We ran r2SCAN meta-GGA on the (100) surface of CaIrZn2 [Cmcm] (ending in CaIrZn2 over CaIrZn2) and found that its displacement of surface calcium atoms away from the middle of the slab is -0.02 Å, its displacement of surface iridium atoms away from the middle of the slab is -0.09 Å and its displacement of surface zinc atoms away from the middle of the slab is -0.10 Å.
We ran r2SCAN meta-GGA on a MnB4(1 1 0) slab [Immm, #71] (top layer 2 B, then Mn) and found that its displacement of surface boron atoms away from the middle of the slab is -0.12 Å.
When a GeVO4(1 0 0) slab [Cmmm, #65] (top layer O, then GeVO2) is calculated with r2SCAN+U, the displacement of surface oxygen atoms away from the middle of the slab is -0.04 Å.
We ran r2SCAN meta-GGA on the (20-1) surface of Cu2TiTe3 [C2/m] (ending in Te over Te and Ti) and found that its displacement of surface tellurium atoms away from the middle of the slab is 0.02 Å.
When the (100) surface of Ga3Cl7 [Pna21] (ending in half a plane of Cl over Cl) is calculated with r2SCAN+rVV10, the displacement of surface chlorine atoms away from the middle of the slab is -0.03 Å.
When a Nb9WO25(1 0 0) slab [C2, #5] (top layer O, then Nb, O (out of NbO), half a plane of O, Nb (out of NbO), O, O and O) is calculated with r2SCAN+U, the displacement of surface oxygen atoms away from the middle of the slab is 0.22 Å.
When the (110) surface of TiRu3O8 [Immm] (ending in half a plane of Ti over O) is calculated with r2SCAN meta-GGA, the displacement of surface titanium atoms away from the middle of the slab is -0.45 Å.
We ran r2SCAN meta-GGA on a MgIrP(0 1 0) slab [P21/c, #14] (top layer MgIrP, then MgIrP) and found that its displacement of surface iridium atoms away from the middle of the slab is -0.25 Å, its displacement of surface phosphorus atoms away from the middle of the slab is 0.12 Å and its displacement of surface magnesium atoms away from the middle of the slab is -0.10 Å.
We ran r2SCAN meta-GGA on an YAu3Si2(1 0 0) slab [C2/m, #12] (top layer Si, then Au) and found that its displacement of surface silicon atoms away from the middle of the slab is -0.46 Å.
We ran r2SCAN meta-GGA on the (10-10) surface of NiAs-type MnSb [P63/mmc] (ending in Sb over 2 Mn) and found that its displacement of surface antimony atoms away from the middle of the slab is -0.04 Å.
When a Pb2(SO4)F2(0 0 1) slab [C2/c, #15] (top layer Pb, then O) is calculated with r2SCAN meta-GGA, the displacement of surface lead atoms away from the middle of the slab is -0.23 Å.
We ran r2SCAN meta-GGA on a Rh3Si4(0 0 1) slab [Pnma, #62] (top layer Si, then Rh (out of RhSi), half a plane of Rh, Si, Si, Si (out of RhSi), Rh and Si) and found that its displacement of surface silicon atoms away from the middle of the slab is -0.41 Å.